First-principles data

We ran LAK on AuTeI (P21/c) and found that its unit cell volume (12 atoms) is 441.5 Å³.

When tetragonal RbCaSb (P4/nmm) is calculated with DFT (PBEsol), the unit cell volume (Z = 2) is 237.8 Å³.

We ran MACE-MPA-0 (machine-learned potential) on monoclinic ordered Ca2AlGeAs0.5P0.5 (Pm) and found that its unit cell volume (10 atoms) is 244.1 Å³.

We ran r2SCAN meta-GGA on tetragonal PdAu2In (I-4m2) and found that its unit cell volume (8 atoms) is 139.7 Å³ and its volume per atom is 17.46 Å³.

When cubic ordered NiGa0.5Al0.5 (Fm-3m) is calculated with DFT-LDA, the unit cell volume is 182.1 Å³ and the number of atoms in the cell is 16.

When tetragonal ScRh2CoB (P4/mmm) is calculated with PET-OMat-S (machine-learned potential), the unit cell volume (Z = 1) is 66.12 Å³ and the volume per atom is 13.22 Å³.

When rhombohedral Cs4RaSbBr3 (R3m) is calculated with r2SCAN+rVV10, the unit cell volume (hexagonal axes) is 1193 Å³, the number of formula units Z is 3 and the volume per atom is 44.19 Å³.

We ran DFT (PBEsol) on monoclinic GaBN2 (Cm) and found that its unit cell volume (Z = 4) is 134.9 Å³ and its volume per atom is 8.429 Å³.

When monoclinic TiTaNb2W4 (C2/m) is calculated with DFT (PBEsol), the unit cell volume is 260.0 Å³ and the number of formula units Z is 2.

We ran DFT (PBEsol) on Pb4Se2STe (Cm) and found that its unit cell volume is 461.8 Å³, its number of atoms in the cell is 16 and its volume per atom is 28.86 Å³.

When D023 ZrAl3 (I4/mmm) is calculated with PET-MAD-S 1.6 (machine-learned potential), the unit cell volume (Z = 4) is 276.7 Å³.

When cubic B4As3N (P-43m) is calculated with DFT (PBEsol), the unit cell volume is 91.35 Å³, the number of atoms in the cell is 8 and the volume per atom is 11.42 Å³.